Calculated properties

tetragonal ZrTiGa₂ [P4/mmm]
functional: r2SCAN
zirconium 4d density of states at the Fermi energy per eV per zirconium atom: 0.68
titanium 3d density of states at the Fermi energy per eV per titanium atom: 0.87
gallium 4s density of states at the Fermi energy per eV per gallium atom: 0.027
gallium 4p density of states at the Fermi energy per eV per gallium atom: 0.16

tetragonal Y₂Pt₃CuSn₄ [P-4m2]
functional: r2SCAN
average net Bader charge per Y atom: 1.79 e
average net Bader charge per Pt atom: -1.55 e
average net Bader charge per Cu atom: -0.24 e
average net Bader charge per Sn atom: 0.33 e

tetragonal GaAlSb₂(100) surface [P-4m2], outermost layer GaSb, subsurface AlSb and, on the other side, outermost layer AlSb, subsurface GaSb
functional: r²SCAN+rVV10
mean E_surf: 0.73 J/m^2
mean direction-averaged surface stress (tensile positive): 0.5 N/m

monoclinic BaPdIO₆ [C2]
functional: r2SCAN
magnetic transition temperature from mean-field theory (MFT): 21 K
Weiss temperature: -18 K

orthorhombic Y₃RuGe₂ [Pnma]
functional: r²SCAN+DMFT at 600 K with a fixed double counting, paramagnetic
E_g (DMFT, paramagnetic): 0.0 eV
mass renormalisation factor within DMFT: 1.04
DMFT Sommerfeld coefficient C_el/T per formula unit: 7.8 mJ/(mol K²)
equal-time local moment from DMFT: 1.447 Bohr magnetons
long-time local moment from DMFT: 0.06 Bohr magnetons

orthorhombic BaSrSi [Pnma]
functional: r2SCAN
one-dimensional rms displacement of Ba atoms at 0 K: 0.047 Å
one-dimensional rms displacement of Sr atoms at 0 K: 0.048 Å
one-dimensional rms displacement of Si atoms at 0 K: 0.062 Å

Ti₃Cu₄ deposited on diamond(111)
functional: r2SCAN
interface energy: 1.75 J/m^2

Pd₄S(100) (P-42₁c)/NbIr₃(110) (Pm-3m) interface
functional: r²SCAN+rVV10
work of separation: 4.45 J/m^2
shortest distance across the interface: 2.54 Å
ΔΦ (film relative to the substrate): 0.93 eV

triclinic Mn₂Fe₅ [P-1]
functional: r2SCAN
C24: 0.2 GPa
C25: 1.3 GPa
C26: 49.8 GPa
C34: -3.6 GPa
C35: -22.7 GPa
C36: -9.0 GPa

triclinic MgFe₂SbO₆ [P1]
functional: HSE06
largest absolute integrated magnetization in any Fe atomic sphere: 3.99 Bohr magnetons

ZnSb2F8 [C2/m]
functional: r²SCAN+rVV10
remark: elastically unstable
mass per unit volume: 4.93 g/cc

Cu(C4H4N2)(SCN) [P21]
functional: r²SCAN + spin-orbit coupling
undoped electrical conductivity over relaxation time along the best-conducting direction at 900 K: 0.0046 ×10¹⁸ per Ω m s
undoped σ/τ along the second-best conducting axis at 900 K: 0.0018 ×10¹⁸ per Ω m s

In4SbBi3 [P-43m]
functional: PET-OMat-S (machine-learned potential)
remark: without LO-TO splitting
highest optical phonon frequency at Γ: 145 cm⁻¹

tetragonal Al₂SbAs [P-4m2]
functional: HSE06
calculated minimum direct band gap: 1.33 eV
calculated band gap with SOC: 1.14 eV
calculated smallest same-k valence-to-conduction gap with SOC: 1.14 eV

P63/mmc Nb2AlC(0001) on R3m BaTiO3(11-20)
functional: r²SCAN+rVV10
shortest distance across the interface: 2.10 Å
potential step due to the interface dipole: 1.26 eV

rhombohedral In₃Sn₂GeSb₃ [R3]
functional: SevenNet-l3i5 (machine-learned potential)
v_t (polycrystal): 1.311 km s⁻¹
elastic Debye temperature θ_D: 141.5 K

hexagonal Ti₃Ir₃Si₂Ge [P-6]
functional: r2SCAN
V/N: 15 Å³/atom

monoclinic Na₂NpTi₂S₆ [C2/m]
functional: HSE06
calculated minimum direct band gap: 1.47 eV

tetragonal TaCrP [P4/nmm]
functional: r2SCAN
DOS(E_F) (with SOC): 0.39 per eV per atom
cohesive energy with SOC: 5.42 eV/atom

tetragonal NbCoNO [P4/nmm]
functional: HSE06
calculated bandgap energy: 0.0 eV

Ga4SnO8 [C2/m]
functional: r2SCAN
highest longitudinal-optic (LO) polar mode frequency: 772 cm⁻¹

orthorhombic thallium pentaphosphide [Pmc2₁], hole transport
functional: HSE06 + spin-orbit coupling
maximum power factor per unit relaxation time (PF/τ) at 300 K: 12 ×10¹⁰ W/(m K² s)
maximum power factor per unit relaxation time (PF/τ) at 600 K: 27 ×10¹⁰ W/(m K² s)
maximum power factor per unit relaxation time (PF/τ) at 900 K: 35 ×10¹⁰ W/(m K² s)

monoclinic AgGaTeSe [Cc]
functional: HSE06 + spin-orbit coupling
ratio of electrical conductivity to relaxation time at 600 K without doping: 2.2e-05 ×10¹⁸ per Ω m s
ratio of electrical conductivity to relaxation time at 900 K without doping: 0.0022 ×10¹⁸ per Ω m s

trigonal Fr₃Br₂Cl [P-3m1]
functional: r²SCAN+rVV10
hole effective mass in the ab plane: 5.9 m_0
hole effective mass along the c axis: 6.9 m_0